Calculated properties

r²SCAN+rVV10 run on TaO2 (P21/c) finished: K_0 = 258 GPa
r2SCAN run on BaScZn4 (P6/mmm) finished: K_0 = 54 GPa
HSE06 run on Ag4Ca2Cd3Mg (P-4m2, tetragonal) finished: K_0 = 47 GPa
r²SCAN+U run on Ca3Co2Si4O14 (Cm) finished: K_0 = 78 GPa
r2SCAN run on Sr2Ca6IrAg (Fm-3m) finished: K_0 = 23 GPa
r2SCAN run on Cl2Hg3O2 (P21/c, monoclinic) finished: K_0 = 60 GPa
r2SCAN run on Na4MgGe2Se6 (C2) finished: K_0 = 30 GPa
r2SCAN run on B2Co7U3 (P63/mmc, hexagonal) finished: K_0 = 192 GPa
r2SCAN run on ordered InAs0.25P0.75 (Amm2, orthorhombic) finished: K_0 = 65 GPa
r²SCAN+U run on CaLaCoNbO6 (Pc) finished: K_0 = 158 GPa
r2SCAN run on CoRh2Zn (P4/mmm) finished: K_0 = 207 GPa
PBEsol run on GePdV (Pnma, orthorhombic) finished: K_0 = 162 GPa
r2SCAN run on MnPt2Cu6 (C2/m) finished: K_0 = 175 GPa
r2SCAN run on VNi4Pt4 (I4/mmm) finished: K_0 = 242 GPa
r2SCAN run on Ca4N4Si (P21/c, monoclinic) finished: K_0 = 92 GPa
r²SCAN+rVV10 run on Lu2SSe2 (Immm, orthorhombic) finished: K_0 = 54 GPa
r2SCAN run on B2MnMo2 (P4/mbm, tetragonal) finished: K_0 = 276 GPa
r2SCAN run on FeTi6N4 (Cmcm) finished: K_0 = 243 GPa
r2SCAN run on NSnY2 (P63/mmc, hexagonal) finished: K_0 = 100 GPa
PET-OMat-S (machine-learned potential) run on Co2Si3W (P-4m2, tetragonal) finished: K_0 = 199 GPa
r2SCAN run on Ni9In2Ga (P4/mmm) finished: K_0 = 181 GPa
PET-OMat-S (machine-learned potential) run on Al2CaCuGa (I4mm, tetragonal) finished: K_0 = 68 GPa
r2SCAN run on SrMg5Al2 (Immm) finished: K_0 = 39 GPa
r2SCAN run on Na2O2Pt (Immm, orthorhombic) finished: K_0 = 79 GPa